DFT results

NiSi64 (space group No. 215) was studied in r2SCAN + SOC (remark: The undoped crystal's own electrons and holes change the coefficient by 10 μV/K or more up to 10¹⁸ per cm³ at 600 K and up to 10¹⁹ at 900 K, and the second set's often at heavier doping and lower temperature too. Those values, of which some even have their sign reversed, hang on the gap, and on giving electrons and holes the same relaxation time. HSE06 gives these bands a gap of 0.98 eV), where its undoped conductivity over relaxation time (300 K) equals 7.3e-05 ×10¹⁸ per Ω m s, its undoped conductivity over relaxation time (600 K) equals 0.040 ×10¹⁸ per Ω m s and its undoped conductivity over relaxation time (900 K) equals 0.40 ×10¹⁸ per Ω m s.